Simulation summary

r2SCAN predicts that Ag2SeO4 in I-42m has a phonon free energy at 50 K of 55 meV/atom, a phonon free energy at 100 K of 50 meV/atom, a phonon free energy at 200 K of 31 meV/atom, a phonon free energy at 298 K of 3 meV/atom, a phonon free energy at 600 K of -120 meV/atom and a phonon free energy at 1000 K of -339 meV/atom.